Simulation summary

Task: estimate the r2SCAN+rVV10 result for C8H9BCuF6N4 in P4/nbm.
Answer: magnetic moment 0.00 μB/atom

Task: estimate the r2SCAN result for Sc2Se in P-3m1.
Answer: magnetic moment 0.00 μB/atom

Task: estimate the r2SCAN result for MnNi6Rh2 in C2/m.
Answer: magnetic moment 1.07 μB/atom

Q: What does r2SCAN give for Ca3Sn3O4 in P-3m1?
A: The magnetic moment is 0.00 μB/atom.

Q: What does r2SCAN+U give for Ti6CCl12 in P1?
A: The magnetic moment is 0.00 μB/atom.

Task: estimate the r2SCAN result for ZnInAlSe4 in I-4.
Answer: magnetic moment 0.00 μB/atom

Task: estimate the PBEsol result for Fe4IrPdGe2 in P-4m2.
Answer: magnetic moment 1.16 μB/atom

Q: What does r2SCAN+U give for NiU3O10 in P-1?
A: The magnetic moment is 0.00 μB/atom.

Task: estimate the r2SCAN+rVV10 result for CdZnMn2Te4 in P-42m.
Answer: magnetic moment 0.00 μB/atom

Task: estimate the AM05 result for Cs2NaMnH6 in P-3m1 (ε_biax = -1.5% in the (0001) plane).
Answer: magnetic moment 0.20 μB/atom

Q: What does r2SCAN give for Ba2CePuO6 in P21/c?
A: The magnetic moment is 0.40 μB/atom.

Task: estimate the PBEsol result for Co6Ni5Zn in P4/mmm (remark: the magnetic order is undecided).
Answer: magnetic moment 0.98 μB/atom

Task: estimate the HLE17 result for FeCoAl2 in P4/mmm (remark: doubtful).
Answer: magnetic moment 0.23 μB/atom

Q: What does r2SCAN+rVV10 give for Cd5TeS4 in I-4?
A: The magnetic moment is 0.00 μB/atom.

Q: What does r2SCAN give for Ti3NiPd3 in C2/m?
A: The magnetic moment is 0.07 μB/atom.

Q: What does PBEsol give for FeMo2Mn in F-43m?
A: The magnetic moment is 0.77 μB/atom.